L12 Ag3In was studied in DFT-PBE, where its cell volume V (Z = 1) equals 75.98 Å³.
Cs2FeH4 (I4/mmm) was studied in SevenNet-0 (machine-learned potential), where its cell volume V (Z = 2) equals 349.7 Å³.
Within DFT (r2SCAN), Rh4Zn3Bi (I4/mmm, no. 139) is found to have a cell volume V of 233.8 Å³ and a number of atoms in the cell of 16.
Within DFT-PBEsol, MoNi8 (I4/mmm, no. 139) is found to have a cell volume V (Z = 2) of 194.8 Å³.
Fe3Co7 (P4/mmm, no. 123) was studied in DFT (r2SCAN), where its cell volume V (10 atoms) equals 112.2 Å³ and its volume per atom equals 11.22 Å³.
Li4ZrCO6 (C2, no. 5) was studied in MACE-MPA-0 (machine-learned potential), where its cell volume V equals 280.0 Å³ and its number of formula units Z equals 2.
Within DFT (r2SCAN), PbGa2O4 (Ama2, no. 40) is found to have a cell volume V (Z = 4) of 424.2 Å³.
WCo3Si5 (I-4m2, no. 119) was studied in AM05, where its cell volume V (Z = 2) equals 235.8 Å³.
Hf2TiC2 (C2/m, no. 12) was studied in r2SCAN+rVV10, where its cell volume V equals 278.4 Å³ and its number of atoms in the cell equals 20.
Within DFT-PBEsol, Ba2SrW2O9 (P-1, no. 2) is found to have a cell volume V (28 atoms) of 440.7 Å³.
Within DFT (LDA), Te2As2Se (C2/m, no. 12) is found to have a cell volume V (10 atoms) of 254.9 Å³ and a volume per atom of 25.49 Å³.
WO3 (Pm-3m) was studied in DFT (r2SCAN), where its cell volume V (4 atoms) equals 55.21 Å³.
InSbSeTe2 (R3m, no. 160) was studied in PBE+D3(BJ), where its cell volume V (hexagonal axes) equals 436.3 Å³ and its number of atoms in the cell equals 15.
Within DFT-PBEsol, Hg2Cd2Se3Te (Pm, no. 6) is found to have a cell volume V of 239.4 Å³ and a number of atoms in the cell of 8.
Within DFT (r2SCAN), SrCu2Ge2 (I4/mmm, no. 139) is found to have a cell volume V of 184.3 Å³ and a number of atoms in the cell of 10.
Within r2SCAN+rVV10, Ga5As3S3 (Pmm2, no. 25) is found to have a cell volume V (11 atoms) of 247.3 Å³.